Computed values

HSE06 with spin–orbit coupling gives hole carriers in ZrTe5 (space group Cm, No. 8) a Seebeck coefficient at 900 K and a carrier concentration of 1e+18 cm⁻³ of 45 μV/K, a Seebeck coefficient at 900 K and a carrier concentration of 1e+19 cm⁻³ of 163 μV/K, a Seebeck coefficient at 900 K and a carrier concentration of 1e+20 cm⁻³ of 187 μV/K and a Seebeck coefficient at 900 K and a carrier concentration of 1e+21 cm⁻³ of 62 μV/K.

r2SCAN+rVV10 predicts that the (310) Ca3PI3 surface (space group I4_132, No. 214) (terminated by half a plane of I, with Ca beneath, from the bulk band edges) has a surface ionization potential (IP) of 5.18 eV.

r²SCAN gives the (010) LiTaO3 surface (space group Pnma, No. 62) a surface energy γ of 0.70 J m⁻².

r²SCAN gives BiInO4 (space group Cmmm) a K_0 of 157 GPa.

HSE predicts that a Ca substitutional on Ga in GaO glass (atomic ratio Ga:O = 40:60) (mean over sites) (remark: this method failed its lab check; a learned potential made the glass) has a trap level E_t − E_v (0/-) of 1.08 eV and a trap depth E_c − E_t (0/-) of 2.67 eV.

r²SCAN gives CaTaF7 (space group P2_1/m, No. 11) (at 300 K) a lattice heat conductivity of 1.2 W m-1 K-1, a lattice contribution to thermal conductivity in the isotopically pure limit of 1.2 W m-1 K-1, a κ_lat (grain size 100 nm) of 1.1 W m-1 K-1, a lattice thermal diffusivity (D_lat) of 0.43 mm²/s, a constant-volume heat capacity of 2.82 MJ/(m³ K) and a heat-capacity-weighted anharmonic phonon linewidth as a percentage of frequency of 6.5.

r²SCAN predicts that FeNi4Pt3 (space group Immm) has an electric field gradient V_zz at Fe of -1.78 ×10²¹ V/m² and a η_Q(Fe) of 0.19.

r2SCAN+U gives NiV2O6 (space group P-1) (remark: the magnetic order is undecided) a largest atomic magnetic moment of 1.67 μ_B, a magnetic polarization J of 0.24 T and an E(lowest non-FM order) − E(FM) of -1 meV per magnetic atom.

r2SCAN+rVV10 with HSE06 band edges gives tetragonal Cu2HgGeS4(001) deposited on orthorhombic FeP2(101) a valence band discontinuity ΔE_v (positive if higher in Cu2HgGeS4) of 0.09 eV and a conduction band discontinuity ΔE_c (positive if higher in Cu2HgGeS4) of -0.44 eV.

HSEsol+SOC gives MoPtAl2 (space group P4/mmm) (-2% biaxial strain in the (001) plane) a computed E_g of 0.00 eV.

HSE gives alpha-BaCr2O7 a computed smallest direct band-gap energy E_g,dir of 4.08 eV and a computed electronic band gap E_g with SOC included of 4.07 eV.

r²SCAN predicts that KIrS2 (space group R-3m, No. 166) has a K_0 of 78 GPa.